{"compound": "MnNi4Ga", "space_group": "C2/m, #12", "method": "DFT-r2SCAN", "N(EF) [per eV per atom]": 0.67}
{"compound": "CoRh2Ir2", "space_group": "Immm, #71", "method": "DFT-r2SCAN", "N(EF) [per eV per atom]": 1.10}
{"compound": "Cs2RbAgBr5", "space_group": "Cmc21, #36", "method": "r2SCAN+rVV10", "N(EF) [per eV per atom]": 0.25}
{"compound": "La4IrSn2", "space_group": "C2/m", "method": "DFT-r2SCAN", "N(EF) [per eV per atom]": 0.95}
{"compound": "YbNiB4", "space_group": "Pbam, #55", "method": "DFT-r2SCAN", "N(EF) [per eV per atom]": 0.34}
{"compound": "EuScGe", "space_group": "I4/mmm, #139", "method": "DFT-r2SCAN", "N(EF) [per eV per atom]": 0.34}
{"compound": "Ce2Ni5B4", "space_group": "C2/m", "method": "DFT-r2SCAN", "N(EF) [per eV per atom]": 0.69}
{"compound": "Ca2GaBiAs", "space_group": "P21/m, #11", "method": "r2SCAN+rVV10", "N(EF) [per eV per atom]": 0.41}
{"compound": "YCrC2", "space_group": "P63/mmc, #194", "method": "DFT-r2SCAN", "N(EF) [per eV per atom]": 0.38}
{"compound": "Nb3VS6", "space_group": "P6322, #182", "method": "DFT-r2SCAN", "N(EF) [per eV per atom]": 0.036}
{"compound": "Y2Rh4Ge3", "space_group": "Cmce, #64", "method": "DFT-r2SCAN", "N(EF) [per eV per atom]": 0.45}
{"compound": "Ni9GaB8", "space_group": "Cmcm, #63", "method": "DFT-r2SCAN", "N(EF) [per eV per atom]": 0.45}
{"compound": "SrAu6Ga", "space_group": "R-3m", "method": "DFT-r2SCAN", "N(EF) [per eV per atom]": 0.21}
{"compound": "CaY3Mg4", "space_group": "P4/mmm, #123", "method": "DFT-r2SCAN", "N(EF) [per eV per atom]": 0.74}
{"compound": "Ti4SnSb", "space_group": "I4mm, #107", "method": "DFT-r2SCAN", "N(EF) [per eV per atom]": 0.53}
{"compound": "TaNb3Ir4", "space_group": "Pmma, #51", "method": "DFT-r2SCAN", "N(EF) [per eV per atom]": 0.85}